Calculated properties

Lu3Bi on amorphous Al2O3 | r2SCAN with HSE06 band edges (remark: a learned potential made the glass; doubtful) | p-type SBH: 5.08 eV
IrTc/amorphous hafnium oxide stack | r2SCAN with HSE06 band edges (remark: a learned potential made the glass; doubtful) | p-type SBH: 3.418 eV
crystalline HfZrC2/amorphous hafnium silicate stack, interfacial oxygen 7 nm⁻² | r2SCAN with HSE06 band edges (remark: a learned potential made the glass; doubtful) | p-type SBH: 4.66 eV
lanthanum/InAlAs2 (001) contact | r2SCAN with HSE06 band edges (remark: this method failed a lab check: a barrier's change between two contacts on one III–V crystal; this method failed a lab check: a barrier's change between two nitrides or other such compounds on Si or Ge) | p-type SBH: 1.35 eV
amorphous TiO2 on monolayer WS2 | r2SCAN with hybrid band edges (remark: a learned potential made the glass; this method failed its lab check) | valence band offset Ev(WS2) − Ev(TiO2): 2.573 eV
amorphous Hf0.9Zn0.1O1.16N0.5 gate dielectric on 4H-SiC | r2SCAN with hybrid band edges (remark: a learned potential made the glass) | valence band offset Ev(4H-SiC) − Ev(Hf0.9Zn0.1O1.16N0.5): 0.984 eV
AuGa/amorphous silica stack | r2SCAN with HSE06 band edges (remark: a learned potential made the glass; doubtful) | p-type SBH: 4.889 eV
Ir3Cd/amorphous hafnium oxide stack | r2SCAN with HSE06 band edges (remark: a learned potential made the glass; doubtful) | p-type SBH: 3.64 eV
amorphous Sc0.7Ga0.3O1.5 gate dielectric on gallium nitride | r2SCAN with hybrid band edges (remark: a learned potential made the glass) | valence band offset Ev(GaN) − Ev(Sc0.7Ga0.3O1.5): 1.081 eV
largely disordered Mg3Ni/amorphous zirconia stack, interfacial oxygen 2 nm⁻² | r2SCAN with HSE06 band edges (remark: a learned potential made the glass; doubtful) | p-type SBH: 4.333 eV
P42/mnm RuO2(100) on Fm-3m PbS(100) | r2SCAN+rVV10 with HSE06 band edges (remark: this method failed a lab check: a barrier's change between two metals on one substrate) | p-type SBH: -0.22 eV
crystalline MgMo/amorphous zirconia stack, interfacial oxygen 2 nm⁻² | r2SCAN with HSE06 band edges (remark: a learned potential made the glass; doubtful) | p-type SBH: 4.281 eV